Crystal  Symmetry  Method  Remark  Result
BaAg₂Al  P6₃/mmc  r2SCAN  -  ΔE_hull 44 meV/atom; cohesion energy 3.10 eV/atom; density of states at the Fermi energy 0.53 per eV per atom; γ_bare 4.96 mJ/(mol K²); ρ_calc 5.87 g/cc
Mg₃InGa₃  C2/m  r2SCAN  -  ΔE_hull 114 meV/atom; cohesion energy 2.34 eV/atom; density of states at the Fermi energy 0.37 per eV per atom; γ_bare 6.02 mJ/(mol K²); ρ_calc 4.46 g/cc
amorphous In46Ge22Sn19Zn13 oxide  -  r2SCAN+rVV10  a learned potential made the glass  vibrational entropy at 300 K 2.51 k_B per atom; zero-point energy 66.4 meV/atom
RhSbO₄  I4₁md  r2SCAN  -  heat capacity at constant volume (50 K) 10.8 J/(mol K); heat capacity at constant volume (100 K) 39.0 J/(mol K); heat capacity at constant volume (200 K) 81.6 J/(mol K); heat capacity at constant volume (298 K) 106.8 J/(mol K); heat capacity at constant volume (600 K) 135.6 J/(mol K); heat capacity at constant volume (1000 K) 144.6 J/(mol K)
PdPt₃Al₈  Pm-3m  r2SCAN  -  mean linear expansion coefficient α at 300 K 8.298 ppm/K; average Grüneisen parameter at 300 K 1.540; Cp at 300 K 278.6 J/(mol K); entropy at 298.15 K 347.2 J/(mol K)
HgRh₂S₄  Fd-3m  r2SCAN, harmonic, at constant volume  -  constant-volume heat capacity at 298 K (r2SCAN, harmonic approximation) 153.3 J/(mol K)
Ni₂ZnGa  P4/mmm  r2SCAN  -  ΔE_hull 11 meV/atom; cohesion energy 3.73 eV/atom; density of states at the Fermi energy 0.51 per eV per atom; γ_bare 4.80 mJ/(mol K²); ρ_calc 8.93 g/cc
RhIn6  P4/mmm  PBEsol+DMFT  -  Sommerfeld coefficient γ 8.743 mJ/(mol K²)